Computed values

At the DFT-PBEsol level, Ga3PSb2 in Imm2 shows a lowest optical phonon at the zone centre (negative if imaginary) of 51.91 cm⁻¹, a mean linear thermal expansion coefficient at 300 K of 6.207 10⁻⁶/K, a mean Grüneisen parameter at 300 K of 0.741, a heat capacity at constant pressure at 300 K of 140.04 J/(mol K) and an entropy at 298.15 K of 208.50 J/(mol K). At the PET-OMAD-S (machine-learned potential) level, B19 MoIr in Pmma shows a lowest optical phonon at the zone centre (negative if imaginary) of 112.8 cm⁻¹, a mean linear thermal expansion coefficient at 300 K of 6.256 10⁻⁶/K, a mean Grüneisen parameter at 300 K of 2.129, a heat capacity at constant pressure at 300 K of 47.76 J/(mol K) and an entropy at 298.15 K of 64.34 J/(mol K).